DFT results

* SrGaGe (P63/mmc): anisotropic Eliashberg theory in r²SCAN superconducting transition temperature from anisotropic Eliashberg theory in r2SCAN, including any correction for spin-orbit coupling 3.7 K
* skutterudite NiP3: anisotropic Eliashberg theory in r²SCAN superconducting transition temperature from anisotropic Eliashberg theory in r2SCAN, including any correction for spin-orbit coupling 5.2 K
* Ti2ZnC (P63/mmc): anisotropic Eliashberg theory in r²SCAN superconducting transition temperature from anisotropic Eliashberg theory in r2SCAN, including any correction for spin-orbit coupling 1.3 K
* KBa2Nb3O9 (P-3m1): anisotropic Eliashberg theory in r²SCAN superconducting transition temperature from anisotropic Eliashberg theory in r2SCAN, including any correction for spin-orbit coupling 0.0 K
* TiNb2C3 (C2/m), spin-orbit: if heavy: anisotropic Eliashberg theory in r²SCAN superconducting transition temperature from anisotropic Eliashberg theory in r2SCAN, including any correction for spin-orbit coupling 8.2 K
* hexagonal TiB2: anisotropic Eliashberg theory in r²SCAN superconducting transition temperature from anisotropic Eliashberg theory in r2SCAN, including any correction for spin-orbit coupling 0.0 K